CuAlTeSe in I212121, at 300 K | r²SCAN | phonon frequency below which 50% of the heat is carried: 30 cm-1 | phonon frequency below which 90% of the heat is carried: 66 cm-1
Al3Ga2Ti3 in Pmmm, orthorhombic | r²SCAN | formation energy from the elements: -0.47 eV per atom
W2Gd2O9 in Pbcn, orthorhombic | r²SCAN | energy offset ΔE to the next same-spin valence band: 0.00 eV
AlFeO4 in I4_1md, tetragonal | PBEsol+DMFT (remark: not the ground state) | max. long-lived d moment (PM state): 2.813 μB | largest unscreened (instantaneous) d-shell local moment: 3.080 μB
Zn3Cu12Si in P4/mmm, tetragonal | r²SCAN | formation energy from the elements: -0.07 eV per atom
Al2Ba2S5 in C2/c, monoclinic, (110) face, terminated by S over Ba | r²SCAN+rVV10 | shift of the outer S atoms toward the vacuum, relative to the slab midplane: -0.20 angstrom
Mn2TiO6 in C2/m | r²SCAN+U+rVV10 | largest local spin moment inside an integration sphere: 2.69 μB
Zr4O in R-3, rhombohedral, (10-10) face | r²SCAN | E_vac − E_F: 3.06 eV
In2PtPd3 in Cmmm, orthorhombic | r²SCAN | average Bader charge of Pd: -0.32 e | average Bader charge of Pt: -0.63 e | average Bader charge of In: 0.80 e
SnNiCuAg in Ama2, orthorhombic, (010) face, 8.9 Å film | PBEsol | γ_surf: 0.99 J/m²
C20H20CdN2O8 in P-1, triclinic | r²SCAN+rVV10 | CBM effective mass: 4.60 m0
ZrMn2Tl3Se6 in C2/m, monoclinic | r²SCAN+rVV10 | Zr NQCC (absolute value): 3.81 MHz | highest pure quadrupole resonance frequency of zirconium: 1.10 MHz
Al4Se3S2 in C2/m, monoclinic | r²SCAN with the coupling to phonons | r2SCAN electronic specific heat coefficient γ, including any spin-orbit correction: 6.14 mJ/(mol K²)
MnKBr2Cl in P4/mmm, tetragonal | r²SCAN+U+rVV10 | calculated E_g: 4.03 eV
BiY2O2 in I4/mmm, tetragonal, S incorporated on the O sublattice, 1 in 10 | r²SCAN | unit-cell parameter a: 3.935 angstrom | unit-cell edge length c: 13.60 angstrom | ⟨d_NN⟩ (dopant site, 4-fold coordination): 2.506 angstrom | ΔV/V (per-atom volumes): 4.324 %
Mg3ZnSeTe2S in Pm, monoclinic | PBEsol | compression modulus: 46 GPa
RhNbGe in F-43m, cubic, vacant Nb site | r²SCAN with HSE06 band edges | zero-phonon line (ZPL) for hole capture at q = 0: 0.94 eV | structural relaxation energy after a defect of charge 0 captures a hole: 0.11 eV | PL band maximum ħω_max for radiative capture of a VBM hole in charge state 0: 0.83 eV | PL FWHM (300 K, hole capture, initial charge 0): 0.18 eV
Ti4Ni5Ga in P4/mmm | PET-OMat-S (machine-learned potential) | elastic constant C44: 48.67 GPa | Voigt-Reuss-Hill Poisson ratio ν_VRH: 0.398 | longitudinal wave speed c_L in a polycrystal: 5.355 km s⁻¹ | speed of sound (shear waves, polycrystal): 2.205 km s⁻¹ | Debye temperature Θ_D from the average sound velocity: 313.1 K
C19H12F6O in Pc, monoclinic | r²SCAN+rVV10 | volume: 9.8 Å^3/atom
YLi2Cl5 in Cmcm, orthorhombic | r²SCAN+rVV10 | shortest Li–Cl bond length: 2.39 angstrom | shortest Y–Cl bond length: 2.57 angstrom
Zn4HgSe4Te in Imm2, orthorhombic | PET-OMAD-S (machine-learned potential) | volume: 24.7 Å^3/atom
FeAgGa in P4/nmm | r²SCAN | ε_2^inter(3 eV): 12 | ε_2^inter(5 eV): 8.1
Hg2As3Br in C2/c, monoclinic, at 300 K | r²SCAN+rVV10 | median heat-carrier speed in the most thermally conductive direction: 1.0 km s⁻¹ | median lifetime of heat-carrying phonons along the direction of highest thermal conductivity: 7.5 ps
Au2Ca4O in P2_1/m, monoclinic | PBEsol | formation energy from the elements: -1.24 eV per atom
Th3As2Se in Immm, orthorhombic | r²SCAN+rVV10 | magnetic moment: 0.00 Bohr magnetons per atom
AgAsS in Pca2_1, orthorhombic | r²SCAN+D4 | compression modulus: 69 GPa
Au2MgSb in P4/mmm, tetragonal | r²SCAN | (ρλ)_max (worst transport axis): 33.9 ×10⁻¹⁶ Ω m²
FeICl5 in C2/c | r²SCAN+U+rVV10 | effective density of states in the valence band at 300 K: 3.6e+19 per cm³ | energy offset ΔE to the next same-spin valence band: 0.26 eV | absolute energy difference between the majority- and minority-spin VBMs: 0.55 eV
NbK3Se4 in Pnma, orthorhombic, Ti incorporated on the Nb sublattice | r²SCAN+rVV10 with HSE06 band edges (remark: further charges may be stable) | luminescence band width at 300 K for capture of an electron by the defect with charge 0: 0.42 eV
SnRb2I2Br2 in I4/mmm, tetragonal | r²SCAN+rVV10 | E above hull: 33 meV per atom | cohesion energy: 2.91 eV per atom | density: 3.91 g/cm³ | formation energy with SOC: -1.332 eV per atom
AlVTi in P6_3/mmc, hexagonal | r²SCAN | normalized volume derivative of the magnetic moment, (V/M)(dM/dV): 1.90 | hydrostatic bulk modulus: 113 GPa
Pt3Pd12Co in P4/mmm, tetragonal | r²SCAN | density of states at the Fermi level with spin-orbit coupling: 1.25 per eV per atom